compound & symmetry & case & functional & remark & result \\
\hline
tetragonal MnFeSe$_{2}$ (manganese iron selenide) & No. 115 & ε_[001] = +3%, uniaxial & PBEsol+DMFT & - & largest persistent d-electron local moment in the paramagnet 2.524 μ_B; instantaneous d-shell moment (maximum over sites) 3.023 μ_B \\
La3Rh2Zn4 & C2/m & - & r²SCAN & - & elastic stiffness constant C$_{46}$ 5.0 GPa \\
hexagonal K$_{3}$ReF$_{8}$ (potassium rhenium fluoride) & No. 186 & - & r²SCAN & - & m$_{e}$* (DOS) 38 m₀; effective density of states in the conduction band at room temperature 5.8e+21 per cm³; energy distance to the next-lowest conduction band with the same spin orientation 0.00 eV; m$_{dh}$* 35 m₀; effective DOS N$_{v}$ (T = 300 K) 5.1e+21 per cm³; separation of the two highest valence bands in the VBM spin channel 0.00 eV \\
SrScSb & I4/mmm & - & MACE-MPA-0 (machine-learned potential) & without LO-TO splitting & highest-frequency Γ mode without LO–TO splitting 158 1/cm \\
MnAgTl2Br6 & #12 & - & r2SCAN+U+rVV10 & - & absolute value of the spin moment μ$_{S}$ at the Ag site (SOC included) 0.18 μ_B; absolute value of the spin moment μ$_{S}$ at the Mn site (SOC included) 4.28 μ_B; total m$_{s}$ (with SOC) 4.01 μB per formula unit \\
rhombohedral Sc-Pd-Zn-In compound Sc$_{4}$Pd$_{2}$ZnIn & No. 166 & - & r²SCAN & - & density of states at the Fermi level 0.63 per eV per atom \\
tetragonal Mg-Au-In compound Mg$_{7}$Au$_{2}$In & No. 139 & neutral In vacancy (V$_{\mathrm{In}}$), 50-atom supercell & r²SCAN & - & average outward relaxation of the first-neighbor shell around the defect -0.009 angstrom; maximum host-atom displacement 0.063 angstrom \\
monoclinic Rb$_{2}$SrCd$_{2}$O$_{4}$ (rubidium strontium cadmium oxide) & No. 12 & - & OFR2 & - & E$_{form}$ -1.55 eV per atom \\